At the r2SCAN level, Ca1 Mg3 O12 Si4 [C2, no. 5] (at 600 K) shows a median v<sub>g</sub> of heat-carrying phonons along the direction of lowest κ of 3.0 km s⁻¹ and a median relaxation time τ of the heat carriers in the most thermally resistive direction of 2.7 ps.

At the r2SCAN level, Ge2 Zr1 [Cmcm, no. 63] (at 600 K) shows a median v<sub>g</sub> of heat-carrying phonons along the direction of lowest κ of 2.1 km s⁻¹ and a median relaxation time τ of the heat carriers in the most thermally resistive direction of 7.3 ps.